Calculated properties

Cd8S5Te3 (P3m1) by M06-HF -> computed electronic band gap 5.4 eV